{"compound": "SrYAgSSe₂", "space_group": "Cmcm", "method": "r2SCAN+rVV10", "V/N [Å3/atom]": 24.2}
{"compound": "C₁₂H₁₂CoN₁₀O₂", "space_group": "Aea2", "method": "r2SCAN+rVV10", "Co 3d orbital occupancy per atom": 7.2, "band center ε_3d − E_VBM of occupied Co states [eV]": -1.75, "C 2p orbital occupancy per atom": 2.5, "band center ε_2p − E_VBM of occupied C states [eV]": -5.57, "O 2p orbital occupancy per atom": 5.1, "band center ε_2p − E_VBM of occupied O states [eV]": -5.72}
{"compound": "C₁₂H₁₀Cl₂N₂O₄Pd", "space_group": "P1̄", "method": "r2SCAN+rVV10", "N 2p orbital occupancy per atom": 3.1, "band center ε_2p − E_VBM of occupied N states [eV]": -5.57, "H 1s orbital occupancy per atom": 0.6, "band center ε_1s − E_VBM of occupied H states [eV]": -6.79, "Pd 4d orbital occupancy per atom": 8.7, "band center ε_4d − E_VBM of occupied Pd states [eV]": -1.97}
{"compound": "BiMoO₄", "space_group": "Cmcm", "method": "r2SCAN", "phonon mean free path at 50% cumulative lattice thermal conductivity at 300 K (BTE, r2SCAN) [nm]": 6.3, "proportion of heat-carrying phonon scattering due to four-phonon interactions in an r2SCAN BTE calculation at 300 K [%]": 16.7}